First-principles data

r²SCAN gives BaSr2Al4 (space group Immm) a field gradient Vzz (Ba) of -3.08 ×10²¹ V/m², a field gradient's asymmetry (Ba) of 0.56, a quadrupole coupling size (Ba) of 17.5 MHz, a highest NQR line (Ba) of 9.22 MHz, a field gradient Vzz (Sr) of 1.17 ×10²¹ V/m² and a field gradient's asymmetry (Sr) of 0.34. r²SCAN predicts that Cu6GaAl (space group Pmm2) has an elastic constant (C11) of 272 GPa, an elastic constant (C12) of 88.3 GPa, an elastic constant (C13) of 99.4 GPa, an elastic constant (C22) of 215 GPa, an elastic constant (C23) of 145 GPa and an elastic constant (C33) of 205 GPa. r²SCAN+rVV10 gives Ge4(CO3)Cl6·H2O (space group P21/m) a density of 3.23 g/cm³, an energy above competing phases of 164 meV/atom and a cohesive energy of 3.87 eV/atom. r²SCAN predicts that the (001) surface of Ga2Al (space group P4/mmm) (12.2 Å film) has a work function of 4.5 eV.